First-principles data

compound  symmetry  case  method  result
La2Pt3GaSn4  P-4m2  -  r²SCAN  E_hull 48 meV per atom; cohesion energy 4.96 eV/atom; N(E_F) 0.35 per eV per atom; unrenormalised electronic heat capacity coefficient 8.3 mJ/(mol K²); calculated density 10.17 g/cm3; formation enthalpy with spin-orbit coupling -0.867 eV/atom
Cr2WMoN4 (11-20)  P-6m2  5.6 Å slab  PBEsol+DMFT  Sommerfeld coefficient 42.008 mJ/(mol K²)